Computed values

## monoclinic CsBi(CO3)2 (#15)
r2SCAN + spin-orbit coupling results
magnitude of the valence-band spin splitting: 0.00 meV
valence-band spin-splitting strength α_v: 0.00 eV Å
spin splitting of the conduction band: 0.00 meV
spin-splitting coefficient α_CB: 0.00 eV Å

## monoclinic BiRuTe (#14)
r2SCAN + spin-orbit coupling results
magnitude of the valence-band spin splitting: 0.00 meV
valence-band spin-splitting strength α_v: 0.00 eV Å
spin splitting of the conduction band: 0.00 meV
spin-splitting coefficient α_CB: 0.00 eV Å